Computed values

crystal, symmetry, system, theory, remark, result
C6H8Cl2N2Ni, P2/c, -, SOGGA, doubtful: it includes the strain energy of another functional's geometry, heat of formation -0.2 eV/atom
orthorhombic CrFe5Rh6, "Immm, no. 71", -, r2SCAN, -, J_s 1.33 T; degree of spin polarisation at the Fermi energy -63 %
cubic TaMoMn4, "F-43m, no. 216", -, r2SCAN, -, ratio of absorption cross-section to particle volume for a small sphere suspended in water at wavelengths of 400 to 700 nm 9.9 μm²/μm³; ratio of absorption cross-section to particle volume for a small sphere suspended in water at wavelengths of 700 to 1350 nm 3.4 μm²/μm³
YSb (100) (Fm-3m) on TeO3 (12-32) (R-3c), -, -, r²SCAN+rVV10, this method failed a lab check: work of separation, ideal work of separation 2.90 J/m2
AgInSeS, Cc, holes, HSE06 + spin-orbit coupling, -, Seebeck coefficient at 300 K and a carrier concentration of 1e+18 cm⁻³ 453 uV/K; Seebeck coefficient at 300 K and a carrier concentration of 1e+19 cm⁻³ 267 uV/K; Seebeck coefficient at 300 K and a carrier concentration of 1e+20 cm⁻³ 132 uV/K; Seebeck coefficient at 300 K and a carrier concentration of 1e+21 cm⁻³ 60 uV/K
CoZn3, P63/mmc, -, r2SCAN, -, cell volume per atom 13 Å3/atom
tetragonal AgZn2GaSe4, "I-42m, no. 121", -, r²SCAN + spin-orbit coupling, -, "intrinsic Seebeck coefficient along the a axis at 900 K -520 uV/K; thermopower S (undoped, c direction, 900 K) -517 uV/K"
orthorhombic CuAu6In, "Amm2, no. 38", -, r2SCAN, -, mean imaginary dielectric constant ε₂ due to interband transitions at wavelengths of 800 to 2500 nm 25
Fd-3m YNi2(100) on Pnma Ca2Sn(001), -, -, r²SCAN+rVV10, this method failed a lab check: work of separation, ideal work of separation 1.92 J/m2
orthorhombic BaMg2P2, "Fddd, no. 70", -, r²SCAN+rVV10, -, effective electron mass in the a direction 0.17 mₑ; electron effective mass along the c axis 0.56 mₑ; effective mass of electrons along the crystallographic b axis 0.78 mₑ
tetragonal Pt5CoAl4, "P4/mmm, no. 123", -, vdW-DF-C09, -, net magnetization 0.2 μ_B/atom
monoclinic AlGaSe2, "Cm, no. 8", on the lattice of AlGaTe2, r²SCAN+D3(BJ), -, minimum optical phonon frequency ω_min at the Γ point (imaginary modes negative) 50.91 cm^-1
MgZn2-type HoTc2, -, -, r2SCAN, -, unscreened plasma frequency 3.92 eV; √⟨v_F²⟩ 2.95 ×10⁵ m/s; figure of merit ρ_0λ 11.5 ×10⁻¹⁶ Ω m²; min. plasma freq. 3.58 eV; maximum plasma frequency 4.07 eV; electrical resistivity times electron mean free path (ρ·λ) for transport along the best axis 10.9 ×10⁻¹⁶ Ω m²
BaHg3ZnTe5, P212121, -, r²SCAN+rVV10, -, net magnetization 0.0 μ_B/atom
trigonal RbInVBr6, "P-31c, no. 163", -, r²SCAN+U+rVV10, -, ΔE to next VB (same spin) 0.00 eV
monoclinic antimony trisulfide (Sb2S3), "P2_1/m, no. 11", -, r²SCAN + spin-orbit coupling, "The undoped crystal's own electrons and holes change the coefficient by 10 μV/K or more up to 10¹⁸ per cm³ at 900 K, and the second set's often at heavier doping and lower temperature too. Those values hang on the gap, and on giving electrons and holes the same relaxation time. r2SCAN usually makes a gap too narrow", electrical conductivity per relaxation time σ/τ of the undoped material in its most conductive direction at 600 K 0.00060 ×10¹⁸ per Ω m s; electrical conductivity per relaxation time σ/τ of the undoped material in its most conductive direction at 900 K 0.034 ×10¹⁸ per Ω m s; undoped conductivity-to-relaxation-time ratio in the second most conductive principal direction at 600 K 0.00027 ×10¹⁸ per Ω m s; undoped conductivity-to-relaxation-time ratio in the second most conductive principal direction at 900 K 0.018 ×10¹⁸ per Ω m s; undoped electrical conductivity over relaxation time along the third principal axis at 600 K 0.00012 ×10¹⁸ per Ω m s; undoped electrical conductivity over relaxation time along the third principal axis at 900 K 0.0073 ×10¹⁸ per Ω m s
Ag0.75Cu0.25AlS2, "I-42d, no. 122", statistically disordered mixed crystal, r2SCAN, -, heat of formation -0.9 eV/atom
LiBaNpO5, C2/c, -, r2SCAN, -, electron DOS mass m_de 41 mₑ; effective conduction band density of states (300 K) 6.6e+21 cm^-3; energy separation to the next conduction band 0.00 eV; hole mass 2.1 mₑ; density-of-states mass m_d* for holes 2.5 mₑ; valence-band effective DOS at 300 K 9.7e+19 cm^-3
trigonal BaSnTeO6, "P312, no. 149", -, r2SCAN, -, EFG tensor eigenvalue V_zz for Te 2.09 ×10²¹ V/m²; tellurium electric field gradient (EFG) asymmetry parameter 0.00; EFG tensor eigenvalue V_zz for O 10.3 ×10²¹ V/m²; oxygen electric field gradient (EFG) asymmetry parameter 0.66; magnitude of the O quadrupole coupling constant 6.37 MHz; maximum oxygen nuclear quadrupole resonance (NQR) frequency 1.78 MHz
hexagonal Y3Mg3IrCuAg, "P-6, no. 174", -, r2SCAN, -, ratio of absorption cross-section to particle volume for a small sphere suspended in water at wavelengths of 400 to 700 nm 22 μm²/μm³; ratio of absorption cross-section to particle volume for a small sphere suspended in water at wavelengths of 700 to 1350 nm 5.5 μm²/μm³
LaHfO, P4/nmm, -, r2SCAN, -, heat of formation -1.8 eV/atom
tetragonal MgMn(SeO4)2, "I-4m2, no. 119", at 300 K, r²SCAN+U, -, median mean free path (MFP) of heat-conducting phonons 3.5 nm; median heat-carrier speed 2.4 km s⁻¹; median phonon lifetime (heat-carrying modes) 1.2 ps
orthorhombic Pd2In, "Pnma, no. 62", -, LDA, -, "near-Fermi-level density of states (DOS, window half-width ≈ 0.4 eV) 0.404 states/eV per atom"
orthorhombic FeGaO3, Pna21, -, r²SCAN+U, -, ferroelectric switching barrier (upper bound) 116 meV per atom; upper bound to the double-well depth of the polar distortion 107 meV per atom; upper limit on the intrinsic ferroelectric switching field E_sw 193 MV/cm; energy difference ΔE (non-polar reference minus polar structure) 107 meV per atom